Simulation summary

## Fe₂HfP₂ (I4/mmm, tetragonal)
r²SCAN results
conventional cell volume: 124.0 Å³
number of atoms in the cell: 10
volume per atom: 12.40 Å³

## Co₃MoGe₄ (R3, rhombohedral)
GGA-PBEsol results
conventional cell volume (hexagonal axes): 312.5 Å³
number of formula units Z: 3
volume per atom: 13.02 Å³

## MoWS₂Te₂ (P6̄m2, hexagonal)
PBE+D3(BJ) results
unit cell volume (6 atoms): 122.3 Å³
volume per atom: 20.39 Å³

## Pt₃Rh₅ (I4̄m2, tetragonal)
r²SCAN results
cell volume V (16 atoms): 229.5 Å³
volume per atom: 14.35 Å³

## Ga₂Fe₄Ho₃Si₂ (Immm, orthorhombic)
GGA-PBE results
cell volume V (Z = 2): 372.9 Å³
volume per atom: 16.95 Å³

## AlGa₂PAs₂ (I4̄m2, tetragonal)
PET-MAD-S 1.6 (machine-learned potential) results
cell volume: 263.6 Å³
number of formula units Z: 2
volume per atom: 21.97 Å³

## LaAl3Te6 (Cc)
r²SCAN+rVV10 results
conventional cell volume (40 atoms): 1340 Å³
volume per atom: 33.49 Å³

## Zn₂Ag₂CaSrSi₄ (C222, orthorhombic)
mBEEF results
volume of the unit cell: 383.4 Å³
number of formula units Z: 2

## Rh3PdGa4 (Pmmm)
r²SCAN results
conventional cell volume (8 atoms): 110.4 Å³
volume per atom: 13.80 Å³

## elpasolite InNaCs₂F₆
PET-OMat-S (machine-learned potential) results
volume of the unit cell (40 atoms): 744.7 Å³

## LaAgIn2 (Cmcm)
r²SCAN results
cell volume: 419.0 Å³
number of formula units Z: 4

## SnGe₇ (Pmm2, orthorhombic)
GFN1-xTB (tight binding) results
volume of the conventional unit cell: 201.3 Å³
number of atoms in the cell: 8

## InSc₃O (Pm3̄m, cubic)
LAK results
cell volume (5 atoms): 91.35 Å³

## Pb2AlTaO6 (P4/mmm)
r²SCAN results
unit cell volume (10 atoms): 122.5 Å³
volume per atom: 12.25 Å³

## InNaBa₂ (Immm, orthorhombic)
GGA-PBEsol results
unit cell volume (8 atoms): 315.1 Å³
volume per atom: 39.39 Å³

## SnMn₄K₂Te₃ (Amm2, orthorhombic)
r²SCAN results
cell volume: 593.0 Å³
number of atoms in the cell: 20
volume per atom: 29.65 Å³